Calculated properties

| compound | space group | system | method | result | measured |
|---|---|---|---|---|---|
| trigonal Y<sub>3</sub>SbAs<sub>2</sub> | P-3m1 | - | r2SCAN+rVV10 | density of states at the Fermi level with spin-orbit coupling 0.12 per eV per atom | - |
| C13H14FeO5 | P-1 | - | r2SCAN+rVV10 | E above hull 218 meV per atom; atomisation energy per atom 4.93 eV/atom; crystallographic density D<sub>x</sub> 1.64 g cm⁻³ | - |
| Ca2MgIrO6 | C2/m | - | hybrid DFT (HSE06) | theoretical minimum direct band gap 1.84 eV | - |
| tetragonal Li-Zr-Cd compound LiZr<sub>2</sub>Cd<sub>5</sub> | I4/mmm | - | DFT (r2SCAN) | smallest cadmium–cadmium separation d<sub>min</sub> 2.97 angstrom; minimum lithium–cadmium bond distance d<sub>min</sub> 2.97 angstrom; minimum zirconium–cadmium bond distance d<sub>min</sub> 3.09 angstrom | - |
| fluorite-type strontium dichloride | - | - | hybrid DFT (HSE06) | theoretical E<sub>gap</sub> 6.75 eV | band gap = 7.5 eV |
| tetragonal V-Fe-Rh compound V<sub>4</sub>FeRh | P4/mmm | - | DFT (r2SCAN) | volume magnetization μ<sub>0M</sub> 0.17 T; spin polarization of the density of states at the Fermi level 39 % | - |
| orthorhombic SnSCNF(010) | Pnma | SnSCNF termination above SnSCNF | r2SCAN+rVV10 | Δz of surface Sn (positive away from the slab center) -0.16 angstrom; Δz of surface C (positive away from the slab center) -0.15 angstrom; Δz of surface N (positive away from the slab center) -0.29 angstrom; Δz of surface S (positive away from the slab center) 0.03 angstrom; Δz of surface F (positive away from the slab center) -0.01 angstrom | - |
| rhombohedral aluminium monotelluride (AlTe) | R-3m | +1.5% biaxial strain in the (0001) plane | rev-vdW-DF2 | theoretical E<sub>gap</sub> 0.77 eV | - |
| Mg2ScCu | P4mm | - | r2SCAN+SOC | mean density of states in a window of roughly ±0.2 eV centred on E<sub>F</sub> 0.501 states/eV per atom | - |
| chalcopyrite ZGP | I-42d | - | PBEsol, with the gap widened to HSE06's | high-frequency dielectric constant with the band gap corrected to the HSE06 value 10.3; static dielectric constant with the band gap corrected to the HSE06 value 12.1 | - |
| rhombohedral barium tantalum oxide (Ba<sub>3</sub>Ta<sub>2</sub>O<sub>8</sub>) | R-3m | Zr incorporated on the Ta sublattice (Zr<sub>Ta</sub>), 1 in 4 | HSE12 | theoretical widest band gap in the vicinity of the Fermi level 5.001 eV; theoretical HOMO-LUMO energy gap ΔE<sub>HL</sub> 0.304 eV; cell spin magnetic moment 1 μB; highest spin magnetic moment among all atomic sites 0.275 μB | - |
| Y2AlF9 | P-3m1 | - | DFT (r2SCAN) | shear modulus G 37.5 GPa; Young's modulus E 98.9 GPa; Poisson coefficient 0.32; crystallographic density D<sub>x</sub> 3.03 g cm⁻³; bulk modulus of elasticity 90.6 GPa; A^U 5.8 | - |